Calculations on Mn2B (space group #140) with CHGNet 0.3.0 (machine-learned potential) yield a cell volume of 106.2 Å³, a number of atoms in the cell of 12 and a volume per atom of 8.846 Å³.